{"compound": "TlAgSe", "space_group": "#62", "method": "r²SCAN+rVV10", "electron density-of-states effective mass [m₀]": 0.65, "lightest principal electron mass [m₀]": 0.20, "largest principal value of the conduction-band effective mass tensor [m₀]": 0.45, "interband spacing to the next-higher band at the electron band edge [eV]": 0.00, "hole density-of-states effective mass [m₀]": 1.63, "smallest principal effective mass of holes [m₀]": 0.53}
{"compound": "OsSbSe", "space_group": "#14", "method": "r²SCAN", "electron density-of-states effective mass [m₀]": 2.30, "lightest principal electron mass [m₀]": 1.12, "largest principal value of the conduction-band effective mass tensor [m₀]": 3.44, "interband spacing to the next-higher band at the electron band edge [eV]": 0.37, "hole density-of-states effective mass [m₀]": 4.41, "smallest principal effective mass of holes [m₀]": 0.62}
{"compound": "Cr2SeS2", "space_group": "#2", "method": "r²SCAN", "electron density-of-states effective mass [m₀]": 1.53, "lightest principal electron mass [m₀]": 0.69, "largest principal value of the conduction-band effective mass tensor [m₀]": 3.54, "interband spacing to the next-higher band at the electron band edge [eV]": 0.09, "hole density-of-states effective mass [m₀]": 0.79, "smallest principal effective mass of holes [m₀]": 0.19}
{"compound": "W2MoSe6", "space_group": "#189", "method": "r²SCAN+D4", "electron density-of-states effective mass [m₀]": 2.03, "minimum interband spacing to the next-higher band over near-edge electron states [eV]": 0.04, "lightest principal electron mass [m₀]": 0.61, "largest principal value of the conduction-band effective mass tensor [m₀]": 1.37, "interband spacing to the next-higher band at the electron band edge [eV]": 0.18, "hole density-of-states effective mass [m₀]": 1.47}
{"compound": "Sr3PbS4", "space_group": "I4/mmm", "method": "r²SCAN", "electron density-of-states effective mass [m₀]": 0.63, "lightest principal electron mass [m₀]": 0.19, "largest principal value of the conduction-band effective mass tensor [m₀]": 2.10, "interband spacing to the next-higher band at the electron band edge [eV]": 0.28, "hole density-of-states effective mass [m₀]": 0.93, "smallest principal effective mass of holes [m₀]": 0.20}
{"compound": "CaHgO2", "space_group": "R-3m", "method": "r²SCAN+rVV10", "electron density-of-states effective mass [m₀]": 0.92, "lightest principal electron mass [m₀]": 0.42, "largest principal value of the conduction-band effective mass tensor [m₀]": 0.90, "interband spacing to the next-higher band at the electron band edge [eV]": 3.85, "hole density-of-states effective mass [m₀]": 2.76, "smallest principal effective mass of holes [m₀]": 0.91}
{"compound": "PtSnS", "space_group": "#29", "method": "r²SCAN", "electron density-of-states effective mass [m₀]": 0.60, "lightest principal electron mass [m₀]": 0.19, "largest principal value of the conduction-band effective mass tensor [m₀]": 0.32, "interband spacing to the next-higher band at the electron band edge [eV]": 0.64, "hole density-of-states effective mass [m₀]": 1.69, "smallest principal effective mass of holes [m₀]": 0.31}
{"compound": "CaGa2O2Se2", "space_group": "#164", "method": "r²SCAN+rVV10", "electron density-of-states effective mass [m₀]": 0.24, "lightest principal electron mass [m₀]": 0.18, "largest principal value of the conduction-band effective mass tensor [m₀]": 0.46, "interband spacing to the next-higher band at the electron band edge [eV]": 0.90, "hole density-of-states effective mass [m₀]": 1.68, "smallest principal effective mass of holes [m₀]": 0.62}
{"compound": "Bi2GeO5", "space_group": "#36", "method": "r²SCAN", "electron density-of-states effective mass [m₀]": 0.62, "lightest principal electron mass [m₀]": 0.41, "largest principal value of the conduction-band effective mass tensor [m₀]": 1.54, "interband spacing to the next-higher band at the electron band edge [eV]": 1.20, "hole density-of-states effective mass [m₀]": 2.78, "smallest principal effective mass of holes [m₀]": 0.89}
{"compound": "I-Cu2WS4", "method": "r²SCAN+D4", "electron density-of-states effective mass [m₀]": 1.94, "minimum interband spacing to the next-higher band over near-edge electron states [eV]": 0.06, "lightest principal electron mass [m₀]": 1.05, "largest principal value of the conduction-band effective mass tensor [m₀]": 8.71, "interband spacing to the next-higher band at the electron band edge [eV]": 0.16, "hole density-of-states effective mass [m₀]": 2.30}
{"compound": "PbCN2", "space_group": "#62", "method": "r²SCAN+rVV10", "electron density-of-states effective mass [m₀]": 0.89, "lightest principal electron mass [m₀]": 0.45, "largest principal value of the conduction-band effective mass tensor [m₀]": 0.65, "interband spacing to the next-higher band at the electron band edge [eV]": 0.00, "hole density-of-states effective mass [m₀]": 4.49, "smallest principal effective mass of holes [m₀]": 0.44}
{"compound": "GeP2", "space_group": "#121", "method": "r²SCAN+rVV10", "electron density-of-states effective mass [m₀]": 1.02, "lightest principal electron mass [m₀]": 0.39, "largest principal value of the conduction-band effective mass tensor [m₀]": 0.50, "interband spacing to the next-higher band at the electron band edge [eV]": 0.87, "hole density-of-states effective mass [m₀]": 1.22, "smallest principal effective mass of holes [m₀]": 0.41}
{"compound": "ZnBeTe2", "space_group": "I-42d", "method": "r²SCAN", "electron density-of-states effective mass [m₀]": 0.745, "lightest principal electron mass [m₀]": 0.27, "largest principal value of the conduction-band effective mass tensor [m₀]": 1.65, "interband spacing to the next-higher band at the electron band edge [eV]": 0.56, "hole density-of-states effective mass [m₀]": 1.31, "smallest principal effective mass of holes [m₀]": 0.472}
{"compound": "CsSnAs3O6", "space_group": "R3", "method": "r²SCAN", "electron density-of-states effective mass [m₀]": 5.70, "lightest principal electron mass [m₀]": 1.15, "largest principal value of the conduction-band effective mass tensor [m₀]": 1.91, "interband spacing to the next-higher band at the electron band edge [eV]": 0.39, "hole density-of-states effective mass [m₀]": 2.41, "smallest principal effective mass of holes [m₀]": 0.60}
{"compound": "KTlO", "space_group": "#12", "method": "r²SCAN", "electron density-of-states effective mass [m₀]": 0.66, "lightest principal electron mass [m₀]": 0.35, "largest principal value of the conduction-band effective mass tensor [m₀]": 0.51, "interband spacing to the next-higher band at the electron band edge [eV]": 2.02, "hole density-of-states effective mass [m₀]": 2.77, "smallest principal effective mass of holes [m₀]": 1.05}
{"compound": "YOBr", "space_group": "P4/nmm", "method": "r²SCAN", "electron density-of-states effective mass [m₀]": 0.73, "lightest principal electron mass [m₀]": 0.56, "largest principal value of the conduction-band effective mass tensor [m₀]": 1.25, "interband spacing to the next-higher band at the electron band edge [eV]": 0.47, "hole density-of-states effective mass [m₀]": 2.05, "smallest principal effective mass of holes [m₀]": 1.31}